First-principles data

With r2SCAN+U, we obtain for Cu₃TiBr₂F₆ [C2/m, #12] a net moment of 1.00 μB/formula unit.
With r2SCANh, we obtain for SrMg₈Hg₃S₁₂ [P1, #1] a magnetic moment per formula unit of 0.00 μB.
Calculations on Li₄NiSn₄O₁₂ [Pc, #7] with r2SCAN yield a net moment per formula unit of 0.00 μB.
With r2SCAN, we obtain for calcium telluride [P6₃/mmc, #194] a total spin moment of 0.00 μB per formula unit.
Calculations on Cu3PSe2S2 [Pmn21] with r2SCAN+rVV10 yield a magnetic moment of 0.00 μB/formula unit.
With HSE06+D3, we obtain for SiN₂O₇ [P1̄, #2] (remark: the magnetic order is undecided) a total spin moment of 1.0 μB per formula unit.
Calculations on Ce₃NiPt₂In₃ [P6̄2m, #189] with r2SCAN yield a total magnetic moment of 2.8 μB/formula unit.
Calculations on PrIrSi [P4/nmm, #129] with LDA+SOC (remark: 4f moments left out) yield a total magnetic moment of 0.00 μB/formula unit.